## Pt3S4 (Pm-3n)
LAK results
density of states within about 0.4 eV of the Fermi level: 1.123 states/eV per atom

## EuZn (Pm-3m)
r2SCAN results
unscreened plasma energy of free electrons: 3.85 eV
plasmonic quality −ε1/ε2 at 633 nm: 0.30
sunlight absorbed by an opaque piece: 42 %
daylight through a 10 nm film: 37 %
mean interband ε2 from 800 to 2500 nm: 34

## Sb2TeS2 (R3m)
r²SCAN+rVV10 results
layer strain when freed: -0.3 %
layer spacing in the crystal: 9.57 Å
shortest contact between layers: 3.74 Å

## Ba2PbB2S6 (C2/m)
HSE06 results
calculated least direct gap: 2.83 eV
calculated band gap with spin-orbit coupling: 1.84 eV
calculated least direct gap with spin-orbit coupling: 2.70 eV